r2SCAN+rVV10 predicts that C$_{6}$H$_{6}$NBr (space group P2$_{1}$/m) has a volume of the unit cell (28 atoms) of 303.5 Å³ and a volume per atom of 10.84 Å³.